Computed values

Compound, Symmetry, Theory, Remark, Result
gallium(II) sulfide, R-3m, HSE06+D3, -, volume of the conventional unit cell (hexagonal axes) 250.8 Å³; number of atoms in the cell 12; volume per atom 20.90 Å³
rock-salt calcium oxide, -, DFT-PBEsol, -, volume of the unit cell (Z = 4) 108.4 Å³
InSc3Se4, C2/m, r2SCAN+rVV10, -, cell volume 1485 Å³; number of atoms in the cell 64; volume per atom 23.21 Å³
rock-salt BaTe, Fm-3m, r2SCAN+D4, -, cell volume 348.4 Å³; number of formula units Z 4
Cu2Ca2AsSb, Pmmn, DFT (r2SCAN), -, volume of the unit cell 260.0 Å³; number of formula units Z 2
ordered AlP0.5Sb0.5, P-4m2, PBE+D3, -, unit cell volume (4 atoms) 98.83 Å³
HgPbTe2, P4/mmm, MACE-MPA-0 (machine-learned potential), -, unit cell volume (4 atoms) 132.5 Å³
ilmenite-type magnesium metastannate, -, SevenNet-l3i5 (machine-learned potential), -, cell volume (hexagonal axes) 352.2 Å³; number of formula units Z 6
SnSi2P3, P1, r2SCAN+D3(BJ), -, cell volume V (12 atoms) 268.1 Å³
ZrSn2, I4/mcm, PET-MAD-S 1.6 (machine-learned potential), doubtful, volume of the conventional unit cell (12 atoms) 316.0 Å³; volume per atom 26.34 Å³
InAuRb2I6, P1, r2SCAN+rVV10, -, unit cell volume 436.9 Å³; number of atoms in the cell 10
SnY2BaSe6, P-1, DFT (r2SCAN), -, unit cell volume (Z = 2) 672.2 Å³
CSi3, P3m1, PET-MAD-S 1.6 (machine-learned potential), -, volume of the unit cell 58.18 Å³; number of formula units Z 1
HgCd2SeTeS, C2, Stillinger-Weber (force field), -, volume of the unit cell 688.9 Å³; number of formula units Z 4
RuAl3, P42/mnm, DFT-PBEsol, -, cell volume 275.7 Å³; number of atoms in the cell 16
Sc3Ge2, P63/mmc, DFT (r2SCAN), -, unit cell volume (10 atoms) 225.5 Å³